Within r2SCAN, AlGaCuZr [#47] is found to have a σ_abs/V for a small spherical nanoparticle in water at λ = 400–700 nm of 13 μm²/μm³ and a σ_abs/V for a small spherical nanoparticle in water at λ = 700–1350 nm of 7.2 μm²/μm³. Within r2SCAN, AuCu2SiS4 [#121] is found to have a σ_abs/V for a small spherical nanoparticle in water at λ = 400–700 nm of 2.6 μm²/μm³ and a σ_abs/V for a small spherical nanoparticle in water at λ = 700–1350 nm of 15 μm²/μm³. Within r²SCAN+rVV10, tin arsenide (SnAs) [#107] is found to have a σ_abs/V for a small spherical nanoparticle in water at λ = 400–700 nm of 7.2 μm²/μm³ and a σ_abs/V for a small spherical nanoparticle in water at λ = 700–1350 nm of 4.1 μm²/μm³. Within r2SCAN, GaCuY [#187] is found to have a σ_abs/V for a small spherical nanoparticle in water at λ = 400–700 nm of 27 μm²/μm³ and a σ_abs/V for a small spherical nanoparticle in water at λ = 700–1350 nm of 7.0 μm²/μm³. Ga3RuSr [#12] was studied in r2SCAN, where its σ_abs/V for a small spherical nanoparticle in water at λ = 400–700 nm equals 11 μm²/μm³ and its σ_abs/V for a small spherical nanoparticle in water at λ = 700–1350 nm equals 3.2 μm²/μm³. Ga4Ru5Ti [#123] was studied in r2SCAN, where its σ_abs/V for a small spherical nanoparticle in water at λ = 400–700 nm equals 11 μm²/μm³ and its σ_abs/V for a small spherical nanoparticle in water at λ = 700–1350 nm equals 10 μm²/μm³. Ga5CuCa6 [#65] was studied in r2SCAN, where its σ_abs/V for a small spherical nanoparticle in water at λ = 400–700 nm equals 27 μm²/μm³ and its σ_abs/V for a small spherical nanoparticle in water at λ = 700–1350 nm equals 5.9 μm²/μm³. Within r2SCAN, AlAg2Mg3 [#227] is found to have a σ_abs/V for a small spherical nanoparticle in water at λ = 400–700 nm of 9.8 μm²/μm³ and a σ_abs/V for a small spherical nanoparticle in water at λ = 700–1350 nm of 2.3 μm²/μm³. ScHf5Fe6 [Immm] was studied in r2SCAN, where its σ_abs/V for a small spherical nanoparticle in water at λ = 400–700 nm equals 9.2 μm²/μm³ and its σ_abs/V for a small spherical nanoparticle in water at λ = 700–1350 nm equals 3.3 μm²/μm³. La3Ru2Ge4 [C2/m] was studied in r2SCAN, where its σ_abs/V for a small spherical nanoparticle in water at λ = 400–700 nm equals 15 μm²/μm³ and its σ_abs/V for a small spherical nanoparticle in water at λ = 700–1350 nm equals 6.2 μm²/μm³. Within r2SCAN, SnRuVTi [#216] is found to have a σ_abs/V for a small spherical nanoparticle in water at λ = 400–700 nm of 5.7 μm²/μm³ and a σ_abs/V for a small spherical nanoparticle in water at λ = 700–1350 nm of 0.58 μm²/μm³. Cu5Pt2Pd [#139] was studied in r2SCAN, where its σ_abs/V for a small spherical nanoparticle in water at λ = 400–700 nm equals 20 μm²/μm³ and its σ_abs/V for a small spherical nanoparticle in water at λ = 700–1350 nm equals 4.2 μm²/μm³. CdGeBi2 [#122] was studied in r²SCAN+rVV10, where its σ_abs/V for a small spherical nanoparticle in water at λ = 400–700 nm equals 12 μm²/μm³ and its σ_abs/V for a small spherical nanoparticle in water at λ = 700–1350 nm equals 6.0 μm²/μm³. In3Zn [#166] was studied in r2SCAN, where its σ_abs/V for a small spherical nanoparticle in water at λ = 400–700 nm equals 5.3 μm²/μm³ and its σ_abs/V for a small spherical nanoparticle in water at λ = 700–1350 nm equals 1.9 μm²/μm³. Sn2ZnIr2 [#71] was studied in r2SCAN, where its σ_abs/V for a small spherical nanoparticle in water at λ = 400–700 nm equals 18 μm²/μm³ and its σ_abs/V for a small spherical nanoparticle in water at λ = 700–1350 nm equals 7.0 μm²/μm³. Within r2SCAN, TiNiB3 [Cmcm] is found to have a σ_abs/V for a small spherical nanoparticle in water at λ = 400–700 nm of 13 μm²/μm³ and a σ_abs/V for a small spherical nanoparticle in water at λ = 700–1350 nm of 4.1 μm²/μm³. Within r2SCAN, Cu5Pd3 [#65] is found to have a σ_abs/V for a small spherical nanoparticle in water at λ = 400–700 nm of 20 μm²/μm³ and a σ_abs/V for a small spherical nanoparticle in water at λ = 700–1350 nm of 5.3 μm²/μm³. SnMo4GeC2 [#187] was studied in r2SCAN, where its σ_abs/V for a small spherical nanoparticle in water at λ = 400–700 nm equals 15 μm²/μm³ and its σ_abs/V for a small spherical nanoparticle in water at λ = 700–1350 nm equals 4.4 μm²/μm³. Sc2RhPtIn4 [Amm2] was studied in r2SCAN, where its σ_abs/V for a small spherical nanoparticle in water at λ = 400–700 nm equals 15 μm²/μm³ and its σ_abs/V for a small spherical nanoparticle in water at λ = 700–1350 nm equals 5.5 μm²/μm³. Within r2SCAN, Al4Ni4Ca3 [#217] is found to have a σ_abs/V for a small spherical nanoparticle in water at λ = 400–700 nm of 25 μm²/μm³ and a σ_abs/V for a small spherical nanoparticle in water at λ = 700–1350 nm of 6.0 μm²/μm³. NbMgSc2C [#123] was studied in r2SCAN, where its σ_abs/V for a small spherical nanoparticle in water at λ = 400–700 nm equals 17 μm²/μm³ and its σ_abs/V for a small spherical nanoparticle in water at λ = 700–1350 nm equals 7.2 μm²/μm³. Within r2SCAN, Rh7La4Sb6 [#229] is found to have a σ_abs/V for a small spherical nanoparticle in water at λ = 400–700 nm of 16 μm²/μm³ and a σ_abs/V for a small spherical nanoparticle in water at λ = 700–1350 nm of 6.0 μm²/μm³. Within r2SCAN, Al3Au3Sr [#59] is found to have a σ_abs/V for a small spherical nanoparticle in water at λ = 400–700 nm of 22 μm²/μm³ and a σ_abs/V for a small spherical nanoparticle in water at λ = 700–1350 nm of 3.5 μm²/μm³. Within r2SCAN, Sc2Pt2In3Al [Cm] is found to have a σ_abs/V for a small spherical nanoparticle in water at λ = 400–700 nm of 16 μm²/μm³ and a σ_abs/V for a small spherical nanoparticle in water at λ = 700–1350 nm of 5.0 μm²/μm³.